* tetragonal PbTiO3 (lead(II) titanate) (P4mm, no. 99), at p = 4 GPa: PBEsol C13 103.2 GPa, C33 139.8 GPa, C44 64.60 GPa, Voigt-Reuss-Hill Poisson ratio ν_VRH 0.289, speed of sound (longitudinal, polycrystalline) 5.330 km/s, polycrystalline transverse sound velocity 2.902 km/s [expt.: PbTiO3 (P4mm) at ambient pressure: C13 = 99 GPa (single crystal, Brillouin scattering); PbTiO3 (perovskite, P4mm) at ambient pressure: Poisson's ratio = 0.2 (ceramic, approximate); PbTiO3 (tetragonal, P4mm) at ambient pressure: C33 = 66 GPa, C44 = 69 GPa]
* LiFeO2 (Fd-3m): r2SCAN E_form -1.9 eV atom⁻¹ [expt.: LiFeO2 (cubic, Fm-3m): formation enthalpy = -769 kJ/mol (298 K)]
* Li3Sb (Fm-3m): RPBE theoretical band gap 0.7 eV [expt.: band gap = 1.25 eV (β)]
* L12 TiPt3 (Pm-3m, no. 221): r2SCAN theoretical band gap 0.0 eV